First-principles data

Within DFT (r2SCAN), the (111) surface of Fe2VSi [Fm-3m] (ending in V over Fe and, on the other side, ending in Fe over Si) is found to have a mean surface energy of 2.70 J/m² and a mean tensile surface stress averaged over directions of 1.5 N/m.
Within DFT (r2SCAN), the (110) surface of ZrIr2 [Fd-3m] (ending in Ir over ZrIr and, on the other side, ending in ZrIr over Ir) is found to have a mean surface energy of 2.16 J/m² and a mean tensile surface stress averaged over directions of 1.3 N/m.
a NbCoRuZn(1 1 1) slab [F-43m] (terminated by Zn over Ru and, on the other side, terminated by Co over Nb) was studied in DFT (r2SCAN), where its mean surface energy equals 2.65 J/m² and its mean tensile surface stress averaged over directions equals -0.4 N/m.
Within DFT (r2SCAN), the (0001) surface of ScRe2 [P63/mmc] (ending in Re over Sc and, on the other side, ending in Sc over 3 Re) is found to have a mean surface energy of 2.77 J/m² and a mean tensile surface stress averaged over directions of 2.5 N/m.